Calculated properties

r²SCAN+rVV10 predicts that B₂O₆Pu(001) (#15) has a surface ionization energy (IE) calculated with a semilocal XC functional of 7.79 eV and a semilocal electron affinity χ = E_vac − EC of 6.18 eV.
r²SCAN+rVV10 predicts that the (010) surface of Cs2LiAlAs2 (Ibam) has a surface ionization energy (IE) calculated with a semilocal XC functional of 1.50 eV and a semilocal electron affinity χ = E_vac − EC of -0.16 eV.
r²SCAN+rVV10 gives orthorhombic zinc germanium nitride(010) a surface ionization energy (IE) calculated with a semilocal XC functional of 6.33 eV and a semilocal electron affinity χ = E_vac − EC of 4.03 eV.
r²SCAN+rVV10 predicts that the (10-10) surface of Pr3TaO4Cl6 (P63/m) (remark: 4f levels left out) has a surface ionization energy (IE) calculated with a semilocal XC functional of 8.73 eV and a semilocal electron affinity χ = E_vac − EC of 4.50 eV.
r²SCAN+rVV10 predicts that the (0001) surface of CsK3Ba8O10 (P-3m1) has a surface ionization energy (IE) calculated with a semilocal XC functional of 1.22 eV and a semilocal electron affinity χ = E_vac − EC of -0.05 eV.
r2SCAN meta-GGA gives double perovskite Ba₂O₆SbSc(100) a surface ionization energy (IE) calculated with a semilocal XC functional of 5.03 eV and a semilocal electron affinity χ = E_vac − EC of 0.84 eV.